formula, space group, functional, result, experimental value
O3PtSe, P21/m, r2SCAN+rVV10, rigidity modulus 18.1 GPa; tensile modulus 46.3 GPa; Poisson ratio (ν) 0.28; ρ_calc 7.35 g/cm³; bulk modulus (K) 23.4 GPa; universal anisotropic index 13, -
V5Ru6As, Immm, DFT-r2SCAN, rigidity modulus 109 GPa; tensile modulus 286 GPa; Poisson ratio (ν) 0.31; ρ_calc 9.63 g/cm³; bulk modulus (K) 254 GPa; universal anisotropic index 0.36, -
BaLa2Mg3, P4/mmm, DFT-r2SCAN, rigidity modulus 16.5 GPa; tensile modulus 41.0 GPa; Poisson ratio (ν) 0.24; ρ_calc 3.90 g/cm³; bulk modulus (K) 26.6 GPa; universal anisotropic index 2.3, -
Ca2HfO6Sn, P21/c, DFT-r2SCAN, rigidity modulus 95.7 GPa; tensile modulus 242 GPa; Poisson ratio (ν) 0.26; ρ_calc 6.27 g/cm³; bulk modulus (K) 169 GPa; universal anisotropic index 0.05, -
ScOI (scandium oxyiodide), C2/m, r2SCAN+rVV10, rigidity modulus 20.5 GPa; tensile modulus 52.0 GPa; Poisson ratio (ν) 0.27; ρ_calc 4.67 g/cm³; bulk modulus (K) 28.9 GPa; universal anisotropic index 8.7, -
B6O13Zn4, I-43m, DFT-r2SCAN, rigidity modulus 95 GPa; tensile modulus 247 GPa, -
GaNi7, Fm-3m, DFT-r2SCAN, rigidity modulus 92 GPa, -
O20SrTi11, P-1, r2SCAN+U, rigidity modulus 77 GPa; tensile modulus 197 GPa, -
Ge2Ni3, Cmcm, DFT-r2SCAN, rigidity modulus 61.3 GPa; tensile modulus 164 GPa; Poisson ratio (ν) 0.34; ρ_calc 8.35 g/cm³; bulk modulus (K) 163 GPa; universal anisotropic index 1.6, -
La2Pd2RhScSn3, Amm2, DFT-r2SCAN, rigidity modulus 36.9 GPa; tensile modulus 98.2 GPa; Poisson ratio (ν) 0.33; ρ_calc 8.19 g/cm³; bulk modulus (K) 96.4 GPa; universal anisotropic index 0.57, -
Co4Fe2GaSi, R-3m, DFT-r2SCAN, rigidity modulus 117 GPa; tensile modulus 298 GPa; Poisson ratio (ν) 0.28; ρ_calc 8.28 g/cm³; bulk modulus (K) 222 GPa; universal anisotropic index 0.68, -
GeN2Na8O3, P1, DFT-r2SCAN, rigidity modulus 23 GPa; tensile modulus 58 GPa, -
BaPdO(AsO4), C2/c, DFT-r2SCAN, rigidity modulus 24.3 GPa; tensile modulus 65.1 GPa; Poisson ratio (ν) 0.34; ρ_calc 5.37 g/cm³; bulk modulus (K) 57.0 GPa; universal anisotropic index 5.8, -
Rh3Zn5, Cmmm, DFT-r2SCAN, rigidity modulus 46.2 GPa; tensile modulus 127 GPa; Poisson ratio (ν) 0.37; ρ_calc 9.86 g/cm³; bulk modulus (K) 164 GPa; universal anisotropic index 10, -
B2FeMn2, P4/mbm, DFT-r2SCAN, rigidity modulus 164 GPa; tensile modulus 394 GPa, -
Mn2HfS4, P4122, DFT-r2SCAN, rigidity modulus 27.6 GPa; tensile modulus 73.3 GPa; Poisson ratio (ν) 0.33; ρ_calc 4.76 g/cm³; bulk modulus (K) 71.6 GPa; universal anisotropic index 0.60, -
CoNi4Pt3, P4/mmm, DFT-r2SCAN, rigidity modulus 87.4 GPa; tensile modulus 233 GPa; Poisson ratio (ν) 0.33; ρ_calc 14.6 g/cm³; bulk modulus (K) 229 GPa; universal anisotropic index 1.3, -
HfNb2Te2, I4/mmm, r2SCAN+rVV10, rigidity modulus 38.3 GPa; tensile modulus 95.9 GPa; Poisson ratio (ν) 0.25; ρ_calc 8.96 g/cm³; bulk modulus (K) 49.6 GPa; universal anisotropic index 3.2, -
Sc6SnS4, Cmcm, DFT-r2SCAN, rigidity modulus 42.9 GPa; tensile modulus 112 GPa; Poisson ratio (ν) 0.30; ρ_calc 4.01 g/cm³; bulk modulus (K) 93.5 GPa; universal anisotropic index 0.84, -
TiOF2 (titanium oxydifluoride), C2221, r2SCAN+rVV10, rigidity modulus 39.1 GPa; tensile modulus 96.6 GPa; Poisson ratio (ν) 0.24; ρ_calc 3.50 g/cm³; bulk modulus (K) 48.8 GPa; universal anisotropic index 2.2, "TiOF2 (cubic, Pm-3m): density 3.09 g/cm³ (X-ray diffraction)"
ScYZr2, Amm2, DFT-r2SCAN, rigidity modulus 39.6 GPa; tensile modulus 98.6 GPa; Poisson ratio (ν) 0.24; ρ_calc 5.09 g/cm³; bulk modulus (K) 64.1 GPa; universal anisotropic index 0.36, -
GeIr2Mg4Sn, P-6m2, DFT-r2SCAN, rigidity modulus 54.8 GPa; tensile modulus 140 GPa; Poisson ratio (ν) 0.28; ρ_calc 7.64 g/cm³; bulk modulus (K) 102 GPa; universal anisotropic index 0.29, -
CuMg31O32, P4/mmm, DFT-r2SCAN, rigidity modulus 106 GPa; tensile modulus 261 GPa, -
N8RaSrTa4, P-31m, DFT-r2SCAN, rigidity modulus 44 GPa; tensile modulus 112 GPa, -